Simulation summary

At the r²SCAN+U+rVV10 level, C2H9FeNO7P2 (P-1) shows a T<sub>MFA</sub> of 13 K and a θ<sub>CW</sub> of -1.6 K. According to DFT-r2SCAN, Hf3TiN4 (Pm-3m) has a Raman scattering efficiency S of the strongest mode of 0 ×10⁻⁹ per cm per sr and a summed Raman efficiency ΣS_i (all peaks) of 0 ×10⁻⁹ per cm per sr. According to DFT-r2SCAN, SnGaInO<sub>5</sub> (Pnma, #62) has a net magnetization of 0.0 Bohr magnetons per atom. According to DFT-r2SCAN, Ga<sub>2</sub>PtSc (Cmcm, #63) has a partial DOS of Sc 3d states at E<sub>F</sub> per eV and Sc atom of 0.64, a partial DOS of Pt 5d states at E<sub>F</sub> per eV and Pt atom of 0.16, a partial DOS of Ga 4s states at E<sub>F</sub> per eV and Ga atom of 0.021 and a partial DOS of Ga 4p states at E<sub>F</sub> per eV and Ga atom of 0.22. According to r²SCAN shifted to the HSE06 gap, K<sub>3</sub>PH<sub>6</sub> (Cmc2<sub>1</sub>, #36) has a static refractive index n(0) of 1.66, an ε<sub>inf</sub> of 2.76, a 589 nm refractive index of 1.71, a long-wavelength birefringence of 0.074, a birefringence at 589 nm of 0.092 and an Abbe value of 18. According to HSE06 with spin–orbit coupling, BiLa<sub>2</sub>O<sub>5</sub> (P2<sub>1</sub>/c, #14) has a Seebeck coefficient α at 300 K without doping of -9 uV/K, a Seebeck coefficient α at 600 K without doping of -5 uV/K and a Seebeck coefficient α at 900 K without doping of -6 uV/K. At the DFT-r2SCAN level, an IrGe(011) slab (Pnma, #62) (outermost layer Ge, subsurface Ir) shows a WF of 4.7 eV. At the DFT-r2SCAN level, PtSrAs<sub>2</sub> (Cmcm, #63) shows a DOS within ~0.4 eV of E<sub>F</sub> of 0.320 states/eV per atom. At the DFT-r2SCAN level, Zn<sub>3</sub>CoHf (P2<sub>1</sub>/m, #11) shows a hafnium electric field gradient (V<sub>zz</sub>) of 27.3 ×10²¹ V/m², an asymmetry parameter η of the Hf EFG tensor of 0.17, a Hf quadrupolar coupling magnitude of 2222 MHz, a highest ν<sub>NQR</sub>(Hf) of 475 MHz, a cobalt electric field gradient (V<sub>zz</sub>) of 4.41 ×10²¹ V/m² and an asymmetry parameter η of the Co EFG tensor of 0.42. At the HSEsol level, a Mn<sub>2</sub>SrF<sub>6</sub>(010) slab (C2/m, #12) (slab thickness = 8.1 Å) (remark: not the ground state) shows a calculated E<sub>gap</sub> of 4.5 eV. According to DFT-r2SCAN, PtCo<sub>8</sub> (I4/mmm, #139) has a m(Pt) of 0.37 μB. According to DFT-r2SCAN, Ti2CoIr2AgAl2 (P-4m2) has a shear modulus μ of 79.3 GPa, an E of 210 GPa, a Poisson coefficient of 0.32, a density of 10.1 g/cc, a bulk modulus of elasticity of 195 GPa and a Ranganathan–Ostoja-Starzewski anisotropy index of 1.1. At the DFT-PBEsol level, BiCs<sub>6</sub>SbSe<sub>6</sub> (R3m, #160) (remark: without LO-TO splitting) shows a highest Γ-point phonon frequency of 217 cm-1. According to HSE06 with spin–orbit coupling, hole carriers in rocksalt ZnO (Fm-3m, #225) has a (PF/τ)_max (300 K) of 130 ×10¹⁰ W/(m K² s), a (PF/τ)_max (600 K) of 220 ×10¹⁰ W/(m K² s) and a (PF/τ)_max (900 K) of 280 ×10¹⁰ W/(m K² s). At the rev-vdW-DF2 level, Sn<sub>3</sub>SSe<sub>5</sub> (P3m1, #156) shows an E<sub>f</sub> of -0.3 eV/atom. At the DFT-r2SCAN level, Y<sub>8</sub>AsP<sub>4</sub>S<sub>3</sub> (R-3m, #166) shows a real relative permittivity (n² − k²) at 633 nm of 5.6 and an ε<sub>2</sub> at 633 nm of 1.8.